Within r2SCAN+D3(BJ), Pt5PdTe12 in C2/m is found to have a unit cell volume (36 atoms) of 934.3 Å³. Within PBEsol, Cs2SrZn2S4 in #12 is found to have a volume of the conventional unit cell (18 atoms) of 486.3 Å³. Within r2SCAN, Sr2Fe2Si2C in C2/m is found to have a cell volume V of 263.3 Å³ and a number of formula units Z of 2. Within PBEsol, Si4GeC3 in #1 is found to have a cell volume V of 319.7 Å³ and a number of formula units Z of 3. Rb2VSe3 in #12 was studied in r2SCAN+rVV10, where its unit cell volume equals 791.3 Å³, its number of atoms in the cell equals 24 and its volume per atom equals 32.97 Å³. Mg2Fe3Sb in #166 was studied in r2SCAN, where its unit cell volume (hexagonal axes) equals 292.7 Å³ and its number of atoms in the cell equals 18. Within r2SCAN, Eu2BN2I in #166 is found to have a conventional cell volume (hexagonal axes, Z = 3) of 401.6 Å³. Within SevenNet-l3i5+D3(BJ) (machine-learned potential), SnCl4 in #13 is found to have a cell volume (10 atoms) of 272.7 Å³. Sb4TeSe in #164 was studied in PET-OMat-S (machine-learned potential), where its volume of the unit cell equals 368.1 Å³ and its number of formula units Z equals 2. CaY4ReIr2AlH24 in #156 was studied in r2SCAN, where its unit cell volume equals 334.6 Å³ and its number of atoms in the cell equals 33. YGaN2 in #115 was studied in PET-MAD-S 1.6 (machine-learned potential), where its cell volume (Z = 1) equals 58.24 Å³. Sc2Te3 in #70 was studied in r2SCAN+rVV10, where its unit cell volume equals 2376 Å³, its number of formula units Z equals 16 and its volume per atom equals 29.70 Å³.